DFT results

We ran r²SCAN on In1 Ir4 Sb3 Sr2 in P-4m2 (remark: metallic, and in good metals electrons carry most of the heat) and found that its Pugh's ratio B/G is 2.95, its longitudinal speed of sound is 4.04 km/s, its transverse acoustic velocity is 1.95 km/s, its average sound velocity is 2.19 km/s, its T_Debye is 233 K and its lower limit of lattice thermal conductivity is 0.56 W/m-K.
When Mg1 O20 P4 V4 in P-1 is calculated with r2SCAN+U, the Pugh's ratio B/G is 1.52, the longitudinal speed of sound is 7.69 km/s, the transverse acoustic velocity is 4.55 km/s, the average sound velocity is 5.04 km/s, the T_Debye is 668 K and the lower limit of lattice thermal conductivity is 1.9 W/m-K.
When As4 Be2 Ge1 Sn1 in I-4 is calculated with r²SCAN, the Pugh's ratio B/G is 1.40, the longitudinal speed of sound is 5.29 km/s, the transverse acoustic velocity is 3.20 km/s, the average sound velocity is 3.54 km/s, the T_Debye is 381 K and the lower limit of lattice thermal conductivity is 0.85 W/m-K.
We ran r²SCAN on Br1 C1 Pr2 in P6₃/mmc (remark: metallic, and in good metals electrons carry most of the heat) and found that its Pugh's ratio B/G is 1.72, its longitudinal speed of sound is 4.36 km/s, its transverse acoustic velocity is 2.50 km/s, its average sound velocity is 2.78 km/s, its T_Debye is 286 K and its lower limit of lattice thermal conductivity is 0.62 W/m-K.
When Mg8 N6 Zn1 in P6₃/mcm is calculated with r²SCAN, the Pugh's ratio B/G is 1.54, the longitudinal speed of sound is 8.57 km/s, the transverse acoustic velocity is 5.06 km/s, the average sound velocity is 5.61 km/s, the T_Debye is 721 K and the lower limit of lattice thermal conductivity is 1.9 W/m-K.
When Ca1 F6 Sn1 in Fm-3m is calculated with r²SCAN, the Pugh's ratio B/G is 2.50, the longitudinal speed of sound is 5.59 km/s, the transverse acoustic velocity is 2.86 km/s, the average sound velocity is 3.20 km/s, the T_Debye is 359 K and the lower limit of lattice thermal conductivity is 0.89 W/m-K.
We ran r2SCAN+rVV10 on La6As2TeSe3 in C2/m (remark: metallic, and in good metals electrons carry most of the heat) and found that its Pugh's ratio B/G is 1.84, its longitudinal speed of sound is 4.40 km/s, its transverse acoustic velocity is 2.47 km/s, its average sound velocity is 2.75 km/s, its T_Debye is 265 K and its lower limit of lattice thermal conductivity is 0.54 W/m-K.
We ran r²SCAN on Sc2Zn2In in Cmmm (remark: metallic, and in good metals electrons carry most of the heat) and found that its Pugh's ratio B/G is 1.69, its longitudinal speed of sound is 4.97 km/s, its transverse acoustic velocity is 2.86 km/s, its average sound velocity is 3.18 km/s, its T_Debye is 353 K and its lower limit of lattice thermal conductivity is 0.83 W/m-K.
We ran r²SCAN on tetragonal lanthanum oxyfluoride in P4/nmm and found that its Pugh's ratio B/G is 2.20, its longitudinal speed of sound is 5.55 km/s, its transverse acoustic velocity is 2.95 km/s, its average sound velocity is 3.30 km/s, its T_Debye is 388 K and its lower limit of lattice thermal conductivity is 1.0 W/m-K.
When elpasolite K₂NaCrF₆ is calculated with r2SCAN+U, the Pugh's ratio B/G is 1.68, the longitudinal speed of sound is 5.43 km/s, the transverse acoustic velocity is 3.12 km/s, the average sound velocity is 3.47 km/s, the T_Debye is 429 K and the lower limit of lattice thermal conductivity is 1.1 W/m-K.
When FeCu5Al2 in P4/mmm is calculated with r²SCAN (remark: metallic, and in good metals electrons carry most of the heat), the Pugh's ratio B/G is 2.85, the longitudinal speed of sound is 5.44 km/s, the transverse acoustic velocity is 2.66 km/s, the average sound velocity is 2.99 km/s, the T_Debye is 387 K and the lower limit of lattice thermal conductivity is 1.1 W/m-K.
When Ba2CaO3 in P-3m1 is calculated with r²SCAN, the Pugh's ratio B/G is 1.99, the longitudinal speed of sound is 5.10 km/s, the transverse acoustic velocity is 2.80 km/s, the average sound velocity is 3.12 km/s, the T_Debye is 350 K and the lower limit of lattice thermal conductivity is 0.85 W/m-K.
When Ba1 Bi4 Sr1 in Pm is calculated with r2SCAN+rVV10 (remark: metallic, and in good metals electrons carry most of the heat), the Pugh's ratio B/G is 1.77, the longitudinal speed of sound is 2.63 km/s, the transverse acoustic velocity is 1.50 km/s, the average sound velocity is 1.66 km/s, the T_Debye is 150 K and the lower limit of lattice thermal conductivity is 0.29 W/m-K.
When ZnSnF4 in P-1 is calculated with r²SCAN, the Pugh's ratio B/G is 1.27, the longitudinal speed of sound is 3.72 km/s, the transverse acoustic velocity is 2.30 km/s, the average sound velocity is 2.54 km/s, the T_Debye is 317 K and the lower limit of lattice thermal conductivity is 0.81 W/m-K.
When Bi1 S4 Sc6 in Cmcm is calculated with r²SCAN (remark: metallic, and in good metals electrons carry most of the heat), the Pugh's ratio B/G is 2.11, the longitudinal speed of sound is 5.65 km/s, the transverse acoustic velocity is 3.05 km/s, the average sound velocity is 3.40 km/s, the T_Debye is 375 K and the lower limit of lattice thermal conductivity is 0.90 W/m-K.
When LaMgPd2Si2 in P-3m1 is calculated with r²SCAN (remark: metallic, and in good metals electrons carry most of the heat), the Pugh's ratio B/G is 2.19, the longitudinal speed of sound is 5.23 km/s, the transverse acoustic velocity is 2.78 km/s, the average sound velocity is 3.11 km/s, the T_Debye is 348 K and the lower limit of lattice thermal conductivity is 0.85 W/m-K.
When Ca1 Ga1 Mg3 in P2₁/m is calculated with r²SCAN (remark: metallic, and in good metals electrons carry most of the heat), the Pugh's ratio B/G is 1.45, the longitudinal speed of sound is 5.43 km/s, the transverse acoustic velocity is 3.25 km/s, the average sound velocity is 3.60 km/s, the T_Debye is 368 K and the lower limit of lattice thermal conductivity is 0.78 W/m-K.
When Ir1 Mg2 Zn3 in R-3m is calculated with r²SCAN (remark: metallic, and in good metals electrons carry most of the heat), the Pugh's ratio B/G is 1.72, the longitudinal speed of sound is 5.07 km/s, the transverse acoustic velocity is 2.91 km/s, the average sound velocity is 3.23 km/s, the T_Debye is 384 K and the lower limit of lattice thermal conductivity is 0.97 W/m-K.
When B4 Ni1 in R-3m is calculated with r²SCAN (remark: metallic, and in good metals electrons carry most of the heat), the Pugh's ratio B/G is 1.50, the longitudinal speed of sound is 10.2 km/s, the transverse acoustic velocity is 6.08 km/s, the average sound velocity is 6.73 km/s, the T_Debye is 1034 K and the lower limit of lattice thermal conductivity is 3.3 W/m-K.
When S4 Sn1 Zn2 in P-42m is calculated with r²SCAN, the Pugh's ratio B/G is 1.76, the longitudinal speed of sound is 4.65 km/s, the transverse acoustic velocity is 2.65 km/s, the average sound velocity is 2.94 km/s, the T_Debye is 311 K and the lower limit of lattice thermal conductivity is 0.70 W/m-K.
When Cd1 Cu2 Ge1 S1 Te3 in Cm is calculated with r2SCAN+rVV10, the Pugh's ratio B/G is 2.51, the longitudinal speed of sound is 3.94 km/s, the transverse acoustic velocity is 2.01 km/s, the average sound velocity is 2.25 km/s, the T_Debye is 227 K and the lower limit of lattice thermal conductivity is 0.51 W/m-K.
When Al4 Cd1 S1 Sb4 in R3m is calculated with r2SCAN+rVV10, the Pugh's ratio B/G is 1.98, the longitudinal speed of sound is 4.70 km/s, the transverse acoustic velocity is 2.58 km/s, the average sound velocity is 2.88 km/s, the T_Debye is 281 K and the lower limit of lattice thermal conductivity is 0.59 W/m-K.
We ran r²SCAN on iron germanium sulfide in Pnma and found that its Pugh's ratio B/G is 2.23, its longitudinal speed of sound is 5.19 km/s, its transverse acoustic velocity is 2.75 km/s, its average sound velocity is 3.08 km/s, its T_Debye is 345 K and its lower limit of lattice thermal conductivity is 0.84 W/m-K.
We ran r²SCAN on afwillite (Ca₃Si₂O₆(OH)₂·2H₂O) and found that its Pugh's ratio B/G is 2.16, its longitudinal speed of sound is 6.79 km/s, its transverse acoustic velocity is 3.63 km/s, its average sound velocity is 4.06 km/s, its T_Debye is 558 K and its lower limit of lattice thermal conductivity is 1.7 W/m-K.